Calculated properties

crystal, space group, functional, static frequency of the softest mode that doubles the cell at 300 K by SCPH in a potential corrected to r2SCAN [cm⁻¹], static frequency of the lowest optical mode at Γ at 300 K by SCPH in a potential corrected to r2SCAN [cm⁻¹], "static frequency of the lowest optical mode at Γ, if it's polar, at 300 K by SCPH in a potential corrected to r2SCAN [cm⁻¹]", lowest static frequency in the superlattice at 300 K by SCPH in a potential corrected to r2SCAN [cm⁻¹], vibrational entropy at 300 K by SCPH in a potential corrected to r2SCAN [J/(mol K)], vibrational free energy at 300 K by SCPH in a potential corrected to r2SCAN [meV per atom]
BaSmCuS3, "Cmcm, #63", "self-consistent phonons (a learned potential corrected by r²SCAN, on DFT's structure as the potential relaxed it when warm)", 12, 56, 56, 12, 210.6, -27.2